Simulation summary

crystal; space group; theory; remark; result
AlO12Rb2U3; R-3m; DFT-r2SCAN; -; "volume of the unit cell (hexagonal axes) 924.5 Å³; number of formula units Z 3"
MnPt7Si2; I4/mmm; DFT-PBEsol; not the ground state; volume of the unit cell (Z = 2) 300.4 Å³
SrB2C2; I4/mcm; SG4; -; "volume of the unit cell 231.8 Å³; number of atoms in the cell 20"
CoFe2Mn; P4/mmm; PET-OMat-S (machine-learned potential); -; "volume of the unit cell 45.18 Å³; number of atoms in the cell 4"
VBr2Cl; Fddd; r2SCAN+U; -; volume of the unit cell (64 atoms) 1770 Å³
MgIn2SiO6; I4/m; LAK; -; volume of the unit cell (20 atoms) 203.7 Å³
wurtzite indium(III) antimonide; P6_3mc; SevenNet-l3i5+D3(BJ) (machine-learned potential); -; volume of the unit cell (4 atoms) 140.4 Å³
Cd2Se2TeZn; P3m1; PET-OMAD-S (machine-learned potential); -; "volume of the unit cell 168.4 Å³; number of atoms in the cell 6; volume per atom 28.07 Å³"